Computed values

r2SCAN gives Ir3 Pu5 (I4/mcm, tetragonal) an energy above hull of 0.0 meV/atom, a cohesive energy of 5.34 eV/atom, a states at Fermi level of 1.40 per eV per atom, an unenhanced Sommerfeld coefficient of 26.48 mJ/(mol K²), a density of 16.64 g/cm³ and a formation energy with spin-orbit coupling of -0.660 eV/atom. Experiment gives it a density of 17.18 g/cm³ (W5Si3 type, X-ray density).

r2SCAN gives Ca2 Ga7 Mg12 (P-3, trigonal) an energy above hull of 14 meV/atom, a cohesive energy of 2.35 eV/atom, a states at Fermi level of 0.34 per eV per atom, an unenhanced Sommerfeld coefficient of 17.0 mJ/(mol K²) and a density of 3.22 g/cm³.

r2SCAN gives YNi3Rh2 (Cmmm) an energy above hull of 37 meV/atom, a cohesive energy of 5.18 eV/atom, a states at Fermi level of 0.96 per eV per atom, an unenhanced Sommerfeld coefficient of 13.56 mJ/(mol K²) and a density of 8.95 g/cm³.

r2SCAN gives Rh3 Si5 U2 (Ibam, orthorhombic) an energy above hull of 0.0 meV/atom, a cohesive energy of 5.90 eV/atom, a states at Fermi level of 0.62 per eV per atom, an unenhanced Sommerfeld coefficient of 14.6 mJ/(mol K²), a density of 9.27 g/cm³ and a formation energy with spin-orbit coupling of -0.837 eV/atom.

r2SCAN predicts that SrCuGa6 (P4/mmm) has an energy above hull of 0.0 meV/atom, a cohesive energy of 3.18 eV/atom, a states at Fermi level of 0.23 per eV per atom, an unenhanced Sommerfeld coefficient of 4.40 mJ/(mol K²) and a density of 6.26 g/cm³.

r2SCAN gives Ag1 Au1 Ba2 Mg1 (P4/nmm, tetragonal) an energy above hull of 34 meV/atom, a cohesive energy of 2.84 eV/atom, a states at Fermi level of 0.67 per eV per atom, an unenhanced Sommerfeld coefficient of 7.90 mJ/(mol K²), a density of 5.76 g/cm³ and a formation energy with spin-orbit coupling of -0.420 eV/atom.

r2SCAN predicts that P1 U1 V1 (Pnma, orthorhombic) has an energy above hull of 73 meV/atom, a cohesive energy of 5.37 eV/atom, a states at Fermi level of 0.86 per eV per atom, an unenhanced Sommerfeld coefficient of 6.06 mJ/(mol K²), a density of 11.09 g/cm³ and a formation energy with spin-orbit coupling of -0.869 eV/atom.

r2SCAN gives Hf4CNS2 (P-3m1) an energy above hull of 79 meV/atom, a cohesive energy of 7.04 eV/atom, a states at Fermi level of 0.33 per eV per atom, an unenhanced Sommerfeld coefficient of 6.16 mJ/(mol K²), a density of 11.42 g/cm³ and a formation energy with spin-orbit coupling of -1.563 eV/atom.

r2SCAN gives BaIr2Zn (R3m) an energy above hull of 28 meV/atom, a cohesive energy of 4.77 eV/atom, a states at Fermi level of 0.56 per eV per atom, an unenhanced Sommerfeld coefficient of 5.32 mJ/(mol K²), a density of 10.34 g/cm³ and a formation energy with spin-orbit coupling of -0.332 eV/atom.

r²SCAN+rVV10 gives Bi2 In6 Rh1 (P-62m, hexagonal) an energy above hull of 77 meV/atom, a cohesive energy of 3.09 eV/atom, a states at Fermi level of 0.40 per eV per atom, an unenhanced Sommerfeld coefficient of 8.55 mJ/(mol K²), a density of 8.75 g/cm³ and a formation energy with spin-orbit coupling of -0.109 eV/atom.

r2SCAN gives MgRhBi (F-43m) an energy above hull of 34 meV/atom, a cohesive energy of 3.49 eV/atom, a states at Fermi level of 0.59 per eV per atom, an unenhanced Sommerfeld coefficient of 4.14 mJ/(mol K²), a density of 8.70 g/cm³ and a formation energy with spin-orbit coupling of -0.295 eV/atom.

r2SCAN gives Al1 Fe1 Pt2 (P4/mmm, tetragonal) an energy above hull of 25 meV/atom, a cohesive energy of 5.61 eV/atom, a states at Fermi level of 0.34 per eV per atom, an unenhanced Sommerfeld coefficient of 3.24 mJ/(mol K²), a density of 13.94 g/cm³ and a formation energy with spin-orbit coupling of -0.677 eV/atom.

r²SCAN+rVV10 gives Ce1 Na3 Se6 Sn2 (C2/m, monoclinic) an energy above hull of 41 meV/atom, a cohesive energy of 3.74 eV/atom, a states at Fermi level of 0.45 per eV per atom, an unenhanced Sommerfeld coefficient of 12.6 mJ/(mol K²), a density of 4.95 g/cm³ and a formation energy with spin-orbit coupling of -1.161 eV/atom.

r2SCAN predicts that K2 S4 U1 Zr1 (P2/m, monoclinic) has an energy above hull of 29 meV/atom, a cohesive energy of 4.84 eV/atom, a states at Fermi level of 0.46 per eV per atom, an unenhanced Sommerfeld coefficient of 8.80 mJ/(mol K²), a density of 4.53 g/cm³ and a formation energy with spin-orbit coupling of -1.754 eV/atom.

r2SCAN gives Ir4 Mg3 Ti1 (P4/mmm, tetragonal) an energy above hull of 20 meV/atom, a cohesive energy of 5.41 eV/atom, a states at Fermi level of 0.34 per eV per atom, an unenhanced Sommerfeld coefficient of 6.32 mJ/(mol K²), a density of 12.62 g/cm³ and a formation energy with spin-orbit coupling of -0.595 eV/atom.

r2SCAN gives Au1 Ge4 Ni2 (R-3m, rhombohedral) an energy above hull of 26 meV/atom, a cohesive energy of 4.16 eV/atom, a states at Fermi level of 0.32 per eV per atom, an unenhanced Sommerfeld coefficient of 5.32 mJ/(mol K²), a density of 9.06 g/cm³ and a formation energy with spin-orbit coupling of -0.129 eV/atom.

r2SCAN predicts that CuPaSe3 (Cmcm) has an energy above hull of 0.0 meV/atom, a cohesive energy of 4.70 eV/atom, a states at Fermi level of 0.06 per eV per atom, an unenhanced Sommerfeld coefficient of 0.70 mJ/(mol K²), a density of 7.62 g/cm³ and a formation energy with spin-orbit coupling of -1.142 eV/atom.

r2SCAN predicts that BaPtAl3 (I4mm) has an energy above hull of 98 meV/atom, a cohesive energy of 4.35 eV/atom, a states at Fermi level of 0.48 per eV per atom, an unenhanced Sommerfeld coefficient of 5.65 mJ/(mol K²), a density of 6.18 g/cm³ and a formation energy with spin-orbit coupling of -0.645 eV/atom.

r2SCAN predicts that Ga5 La1 Sc4 (P4/mmm, tetragonal) has an energy above hull of 78 meV/atom, a cohesive energy of 4.05 eV/atom, a states at Fermi level of 0.42 per eV per atom, an unenhanced Sommerfeld coefficient of 9.9 mJ/(mol K²) and a density of 5.51 g/cm³.

r2SCAN predicts that Cu3 Hf1 Si2 (C2/m, monoclinic) has an energy above hull of 43 meV/atom, a cohesive energy of 4.89 eV/atom, a states at Fermi level of 0.24 per eV per atom, an unenhanced Sommerfeld coefficient of 3.30 mJ/(mol K²), a density of 8.52 g/cm³ and a formation energy with spin-orbit coupling of -0.322 eV/atom.

r2SCAN gives Fe1 P1 Pd1 Pt4 (P4/mmm, tetragonal) an energy above hull of 8 meV/atom, a cohesive energy of 5.38 eV/atom, a states at Fermi level of 0.24 per eV per atom, an unenhanced Sommerfeld coefficient of 3.99 mJ/(mol K²), a density of 15.54 g/cm³ and a formation energy with spin-orbit coupling of -0.373 eV/atom.

r2SCAN predicts that Co1 Sn2 Zr6 (P-62m, hexagonal) has an energy above hull of 0.0 meV/atom, a cohesive energy of 5.49 eV/atom, a states at Fermi level of 0.91 per eV per atom, an unenhanced Sommerfeld coefficient of 19.26 mJ/(mol K²), a density of 7.27 g/cm³ and a formation energy with spin-orbit coupling of -0.448 eV/atom.

r²SCAN+rVV10 gives Hf2Te3S (C2/m) an energy above hull of 24 meV/atom, a cohesive energy of 5.16 eV/atom, a states at Fermi level of 0.08 per eV per atom, an unenhanced Sommerfeld coefficient of 1.14 mJ/(mol K²), a density of 7.03 g/cm³ and a formation energy with spin-orbit coupling of -1.159 eV/atom.

r2SCAN predicts that Mg6GaSi (Amm2) has an energy above hull of 98 meV/atom, a cohesive energy of 2.26 eV/atom, a states at Fermi level of 0.38 per eV per atom, an unenhanced Sommerfeld coefficient of 7.04 mJ/(mol K²) and a density of 2.50 g/cm³.

r2SCAN predicts that Pt1 Ru1 Zn1 Zr1 (F-43m, cubic) has an energy above hull of 0.0 meV/atom, a cohesive energy of 5.49 eV/atom, a states at Fermi level of 0.10 per eV per atom, an unenhanced Sommerfeld coefficient of 0.96 mJ/(mol K²), a density of 11.94 g/cm³ and a formation energy with spin-orbit coupling of -0.694 eV/atom.

r2SCAN predicts that Pd3InSb2 (P21/m) has an energy above hull of 58 meV/atom, a cohesive energy of 3.73 eV/atom, a states at Fermi level of 0.32 per eV per atom, an unenhanced Sommerfeld coefficient of 4.50 mJ/(mol K²), a density of 9.56 g/cm³ and a formation energy with spin-orbit coupling of -0.427 eV/atom.

r2SCAN gives Ba2 Mg1 Sr6 (P-6m2, hexagonal) an energy above hull of 72 meV/atom, a cohesive energy of 1.79 eV/atom, a states at Fermi level of 0.60 per eV per atom, an unenhanced Sommerfeld coefficient of 12.78 mJ/(mol K²) and a density of 2.74 g/cm³.

r2SCAN gives Ag1 Ni1 Te2 (R-3m, rhombohedral) an energy above hull of 88 meV/atom, a cohesive energy of 3.10 eV/atom, a states at Fermi level of 0.51 per eV per atom, an unenhanced Sommerfeld coefficient of 4.84 mJ/(mol K²), a density of 8.03 g/cm³ and a formation energy with spin-orbit coupling of -0.085 eV/atom.

r2SCAN gives C3 Cr4 P3 V2 (C2/c, monoclinic) an energy above hull of 105 meV/atom, a cohesive energy of 5.08 eV/atom, a states at Fermi level of 0.50 per eV per atom, an unenhanced Sommerfeld coefficient of 14.0 mJ/(mol K²) and a density of 5.56 g/cm³.

r2SCAN predicts that TaFe (Pm-3m) has an energy above hull of 43 meV/atom, a cohesive energy of 6.36 eV/atom, a states at Fermi level of 0.60 per eV per atom, an unenhanced Sommerfeld coefficient of 2.82 mJ/(mol K²), a density of 13.7 g/cm³ and a formation energy with spin-orbit coupling of -0.063 eV/atom.

r2SCAN predicts that Hf4Ru3Cu (Pmmm) has an energy above hull of 38 meV/atom, a cohesive energy of 6.68 eV/atom, a states at Fermi level of 0.46 per eV per atom, an unenhanced Sommerfeld coefficient of 8.64 mJ/(mol K²), a density of 13.31 g/cm³ and a formation energy with spin-orbit coupling of -0.663 eV/atom.

r2SCAN gives Mn1 Zr2 (P-3m1, trigonal) an energy above hull of 169 meV/atom, a cohesive energy of 4.79 eV/atom, a states at Fermi level of 0.67 per eV per atom, an unenhanced Sommerfeld coefficient of 4.77 mJ/(mol K²) and a density of 6.47 g/cm³.